crystal & space group & case & theory & remark & result & observed \\
\hline
MnCa2N3 & P-1 & calculated at 300 K & r²SCAN & - & third-order force as a percentage of the second-order force for classical thermal displacements 15; four-phonon scattering as a percentage of all scattering of heat-carrying phonons 9; percentage of lattice thermal conductivity from wave-like tunnelling 9 & - \\
Ga6Ni4Y & P-6m2 & - & r²SCAN & - & mean Y Bader volume 15.6 Å3; mean Ni Bader volume 14.1 Å3; mean Ga Bader volume 14.5 Å3 & - \\
BiBO3 & P21/c & bismuth-site tin, at the defect's most favorable μ limit & r2SCAN with HSE06 band edges & - & formation energy in the 0 charge state with the Fermi level at the valence band maximum 1.89 eV; formation energy in the -1 charge state with the Fermi level at the valence band maximum 3.77 eV & - \\
Sc2TeS2 & Immm & at 300 K & r2SCAN+rVV10 & - & median heat-carrier MFP 28 nm; κ-weighted median phonon speed 2.7 km s⁻¹; thermal-conductivity-weighted median phonon lifetime 12 ps & - \\
C10H8N4 & P-1 & - & r2SCAN+rVV10 & - & average partial charge on carbon by Bader partitioning 0.28 e; average partial charge on hydrogen by Bader partitioning 0.09 e; average partial charge on nitrogen by Bader partitioning -0.88 e & - \\
rock salt-structured ZrN(110)/Cd(0001) interface & - & - & r2SCAN+rVV10 & - & work of separation (WoS) 1.98 J/m2; adhesion energy Wad (capped at twice the metal's surface energy) 0.92 J/m2; contact angle 0 degrees; interface spacing 2.49 Å & - \\
rock salt TiC & - & - & r²SCAN & - & mean surface energy of the equilibrium morphology 1.78 J/m2; dominant facet family's share of the equilibrium crystal shape (ECS) area 100 %; flatness of the equilibrium crystal shape 1; elongation of the equilibrium crystal shape 1; formation energy at a particle size of 5 nm -0.812 eV atom⁻¹ & mean surface energy 1.19 J/m² (face) \\
MoWS4 & P-3m1 & tungsten-on-molybdenum antisite defect, at the defect's most favorable μ limit & r2SCAN+rVV10 with HSE06 band edges & - & formation energy with the Fermi level at midgap 0.03 eV & - \\
AlZn2LiTe4 & I-42m & light: 450, lifetime: 1, gap: HSE06, bands: semilocal & AMSET (on r2SCAN's bands) & - & electron mobility in the cell 280.8 cm2/V·s; hole mobility in the cell 57.4 cm2/V·s & - \\
SnGaAu5 & P4/mmm & - & r²SCAN & - & Im ε_inter at ħω = 0.5 eV 117; Im ε_inter at ħω = 0.75 eV 67; Im ε_inter at ħω = 1 eV 41; Im ε_inter at ħω = 1.25 eV 31; Im ε_inter at ħω = 1.5 eV 23; Im ε_inter at ħω = 2 eV 10 & - \\
FeMnHf & Imma & - & r²SCAN & - & Im ε_inter at ħω = 3 eV 15; Im ε_inter at ħω = 5 eV 7.8 & - \\
C3H8CaNO7P & P21 & - & r2SCAN+rVV10 & - & effective electron mass at 11° to the [10−1] direction 3.2 m₀; effective mass of electrons along the crystallographic b axis 4.0 m₀; effective electron mass at 9° to the [101] direction 6.0 m₀ & - \\
GaHgSbTe & R3m & - & r2SCAN+rVV10 & - & cell volume per atom 31.3 Å³/atom & - \\
high-pressure monoclinic NbS3 & - & calculated at 600 K & r2SCAN+rVV10 & metallic, and in good metals electrons carry most of the heat; the lattice part leaves out scattering by electrons, so may be too high & a-axis lattice thermal conductivity 0.94 W m⁻¹ K⁻¹; b-axis lattice thermal conductivity 8.4 W m⁻¹ K⁻¹; κL,c 1.6 W m⁻¹ K⁻¹ & - \\
film of Ta on ZnSe(110) & - & - & r2SCAN with HSE06 band edges & this method failed a lab check: a barrier's change between two contacts on one III–V crystal; this method failed a lab check: a barrier's change between two nitrides or other such compounds on Si or Ge & n-type barrier height 0.67 eV; p-type barrier height 1.62 eV & - \\
VF4 & Pmna & - & r2SCAN+U+rVV10 & - & K0 30 GPa & - \\
Fe4ErGe2 & Pnnm & - & r²SCAN & 4f moments left out & maximum magnetic moment on an individual atom 2.68 μB; magnetization 1.09 T; magnitude of the spin polarization at the Fermi level 14 %; ferromagnetic stabilization energy relative to the lowest competing magnetic order 19 meV per magnetic atom & - \\
SnHgAg2Te2Se2 & Fmm2 & electrons in the conduction band & r2SCAN + SOC & The undoped crystal's own electrons and holes change the coefficient by 10 μV/K or more up to 10¹⁹ per cm³ at 300 K, up to 10¹⁹ at 600 K and up to 10²⁰ at 900 K, and the second set's often at heavier doping and lower temperature too. Those values hang on the overlap, and on giving electrons and holes the same relaxation time. r2SCAN can close a real gap. HSE06 gives these bands a gap of 0.12 eV & maximum power factor divided by relaxation time at 300 K with a Seebeck coefficient magnitude of at least 100 μV/K 3.0 ×10¹⁰ W/(m K² s); maximum power factor divided by relaxation time at 600 K with a Seebeck coefficient magnitude of at least 100 μV/K 7.9 ×10¹⁰ W/(m K² s); maximum power factor divided by relaxation time at 900 K with a Seebeck coefficient magnitude of at least 100 μV/K 18 ×10¹⁰ W/(m K² s) & - \\
monoclinic HfO2 & P21/c & interstitial Mo, in the growth that favours it most & r2SCAN with HSE06 band edges & further charges may be stable & formation energy with the Fermi level at midgap 4.34 eV & - \\
CuInS2(110) (I-42d) covered by LaCuOS(102) (P4/nmm) & - & - & r2SCAN+rVV10 with HSE06 band edges & - & hole barrier from LaCuOS into CuInS2 0.203 eV; electron barrier from CuInS2 into LaCuOS 1.87 eV & - \\
PdIrRhNi & P4mm & - & r²SCAN & - & worst-axis ρ0λ 13.4 ×10⁻¹⁶ Ω m² & - \\
TlFeSe2 & C2/m & - & r2SCAN+rVV10 & - & heat of formation -0.46 eV atom⁻¹ & - \\
CuNi3Ca4 & Pmm2 & - & r²SCAN & - & small-sphere absorption in water over the 400–700 nm range 21 μm²/μm³; small-sphere absorption in water over the 700–1350 nm range 7.4 μm²/μm³ & - \\
GaMgF5 & P212121 & - & r²SCAN & - & mean Mg Bader volume 4.6 Å3; mean Ga Bader volume 6.6 Å3; mean F Bader volume 13.4 Å3 & - \\
GaLaSe2 & Pm & calculated at 600 K & r2SCAN+rVV10 & - & a-axis lattice thermal conductivity of a single 100 nm grain 1.4 W m⁻¹ K⁻¹; lattice contribution to the thermal conductivity along b within one grain of size 100 nm 1.4 W m⁻¹ K⁻¹; lattice thermal conductivity along the c axis within a single 100 nm grain 1.5 W m⁻¹ K⁻¹ & - \\
Mn2FeAl & Pmma & (112) surface & r²SCAN & - & surface energy γ 1.76 J/m2 & - \\
ZnF2·2H2O & C2/m & - & r2SCAN+rVV10 & - & effective mass of electrons along the crystallographic b axis 0.44 m₀; effective electron mass at 28° to the [101] direction 0.48 m₀; effective electron mass at 10° to the [10−1] direction 0.52 m₀ & - \\
Nb2Sr3O7 & I4/mmm & - & r²SCAN & - & modulus of rigidity (G) 77.6 GPa; Young's modulus of elasticity 200 GPa; Poisson ratio 0.29; mass per unit volume 5.55 g cm⁻³; bulk modulus of elasticity 158 GPa; universal anisotropy index A^U 0.48 & - \\
Mg3IrAu2 & P4/mmm & (110) surface, 11.0 Å film & HSE03 & - & work function 4.23 eV & - \\
CsEu2Cl5 & I4/mcm & - & r2SCAN+rVV10 & - & Eu quadrupolar coupling constant CQ (absolute value) 62.1 MHz; highest nuclear quadrupole resonance frequency of europium 17.8 MHz & - \\
bilayer of MnPS4 & - & - & r2SCAN+rVV10 & this method failed a lab check: work of separation & interlayer separation energy 0.251 J/m2 & - \\
Ru4MgSr10O20 & I4/m & - & r²SCAN & With all its spins parallel, the crystal lies 35 meV per spin above this order in r2SCAN, which is far less than in the model. So its spins don't follow the model, and none of these values can be relied on & critical temperature for antiferromagnetic order 177 K; magnetic transition temperature (MFA) 361 K; TCW -199 K & - \\